Crystal; Symmetry; Theory; Exfoliation energy [meV/Å²]
monoclinic NbOI2; C2, #5; r²SCAN+rVV10; 15.9
tetragonal ReO2I2; I4/mmm, #139; r²SCAN+rVV10; 20.8
4H-PbI2; -; r²SCAN+rVV10; 11.2
trigonal LiMoN2H; P3m1, #156; vdW-DF3-opt2; 21.6